DFT results

Formula, Symmetry, System, Functional, Remark, Result
CeAuIn, P-62m, -, r2SCAN, -, Ce 5d electron count per atom (filled states) 2.1; occupied Ce 5d band center relative to the Fermi level -2.45 eV; Ce 4f electron count per atom (filled states) 1.2; occupied Ce 4f band center relative to the Fermi level -0.36 eV; Au 5d electron count per atom (filled states) 9.5; occupied Au 5d band center relative to the Fermi level -5.14 eV
CaSb2F12, C2, -, r2SCAN+rVV10, -, Ca-site Vzz -1.04 ×10²¹ V/m²; η of the EFG at Ca 0.13; absolute value of eQV_zz/h at the calcium nucleus 1.03 MHz; maximum calcium nuclear quadrupole resonance (NQR) frequency 0.220 MHz; Sb-site Vzz 5.35 ×10²¹ V/m²; η of the EFG at Sb 0.25
TiSbTe4, C2/m, -, r2SCAN+rVV10, -, occupied Te 5s band center relative to the Fermi level -10.93 eV; Te 5p electron count per atom (filled states) 4.3; occupied Te 5p band center relative to the Fermi level -2.48 eV
strontium metavanadate, C2/m, substitutional molybdenum impurity at the vanadium site (Mo_V), r2SCAN with HSE06 band edges, "The perfect crystal gains by a distortion that a defect or a carrier set off in another calculation, so it is probably unstable at 0 K, and these numbers are for the undistorted form", "E_ZPL (hole capture, initial charge 0) 3.15 eV; Franck–Condon shift for hole capture at charge 0 0.57 eV; mean energy of the phonons coupled to hole capture by a centre of charge 0 79 meV; Eem (radiative h⁺ capture, initial charge 0) 2.58 eV; PL FWHM (300 K, hole capture, initial charge 0) 0.52 eV"